* C11H12F6 (P-1): r2SCAN+rVV10 shifted to the HSE06 gap n(0) 1.59, high-frequency dielectric constant ε∞ 2.51, 589 nm refractive index 1.60, birefringence in the long-wavelength limit 0.144, birefringence at a wavelength of 589 nm 0.159, Vd 42
* CsAmCl₃ (P4/mbm): r2SCAN+rVV10 shifted to the HSE06 gap n(0) 1.82, high-frequency dielectric constant ε∞ 3.31, 589 nm refractive index 1.97, birefringence in the long-wavelength limit 0.015, birefringence at a wavelength of 589 nm 0.051, direct optical absorption onset E_onset at 1 μm⁻¹ 2.28 eV
* CaLa₂CoO₆ (P1̄): r2SCAN+U shifted to the HSE06 gap n(0) 2.26, high-frequency dielectric constant ε∞ 5.09, 589 nm refractive index 2.36, birefringence in the long-wavelength limit 0.056, birefringence at a wavelength of 589 nm 0.062, Vd 14
* CsKAuSb (P2₁/m): r2SCAN+rVV10 shifted to the HSE06 gap n(0) 2.70, high-frequency dielectric constant ε∞ 7.27, 589 nm refractive index 3.40, birefringence in the long-wavelength limit 0.492, birefringence at a wavelength of 589 nm 1.055, direct optical absorption onset E_onset at 1 μm⁻¹ 1.91 eV
* V₃O₇ (P2₁): r2SCAN+U shifted to the HSE06 gap n(0) 2.73, high-frequency dielectric constant ε∞ 7.43, 589 nm refractive index 3.02, birefringence in the long-wavelength limit 0.132, birefringence at a wavelength of 589 nm 0.629, direct optical absorption onset E_onset at 1 μm⁻¹ 2.00 eV
* LaNbRh₂Sb₂ (Pmn2₁): r2SCAN shifted to the HSE06 gap n(0) 4.18, high-frequency dielectric constant ε∞ 17.5, 589 nm refractive index 5.31, birefringence in the long-wavelength limit 0.115, birefringence at a wavelength of 589 nm 0.227, direct optical absorption onset E_onset at 1 μm⁻¹ 1.29 eV
* In₃PaF₈ (Pm3̄m): r2SCAN shifted to the HSE06 gap n(0) 1.93, high-frequency dielectric constant ε∞ 3.73, 589 nm refractive index 2.07, Vd 7.2, direct optical absorption onset E_onset at 1 μm⁻¹ 3.08 eV, computed energy difference ΔE (absorption onset minus band gap) 0.16 eV
* C₂₀H₁₃N₃OS (P1̄): r2SCAN+rVV10 shifted to the HSE06 gap n(0) 2.12, high-frequency dielectric constant ε∞ 4.49, 589 nm refractive index 2.71, birefringence in the long-wavelength limit 1.038, birefringence at a wavelength of 589 nm 2.192, direct optical absorption onset E_onset at 1 μm⁻¹ 2.31 eV
* RbKGeSeS₂ (C2/m): r2SCAN+rVV10 shifted to the HSE06 gap n(0) 1.99, high-frequency dielectric constant ε∞ 3.95, 589 nm refractive index 2.06, birefringence in the long-wavelength limit 0.146, birefringence at a wavelength of 589 nm 0.172, Vd 18
* AlPu₃S₆ (Cmc2₁): r2SCAN shifted to the HSE06 gap n(0) 2.40, high-frequency dielectric constant ε∞ 5.74, 589 nm refractive index 2.57, birefringence in the long-wavelength limit 0.098, birefringence at a wavelength of 589 nm 0.177, direct optical absorption onset E_onset at 1 μm⁻¹ 2.52 eV
* Ta₂SiTe₄ (P2₁/c): r2SCAN+rVV10 shifted to the HSE06 gap n(0) 4.08, high-frequency dielectric constant ε∞ 16.6, 589 nm refractive index 4.26, birefringence in the long-wavelength limit 1.037, birefringence at a wavelength of 589 nm 0.882, direct optical absorption onset E_onset at 1 μm⁻¹ 0.64 eV
* C₁₆H₁₃Cl₂N₃S (C2/c): r2SCAN+rVV10 shifted to the HSE06 gap n(0) 1.93, high-frequency dielectric constant ε∞ 3.72, 589 nm refractive index 2.06, birefringence in the long-wavelength limit 0.580, birefringence at a wavelength of 589 nm 0.796, Vd 6.2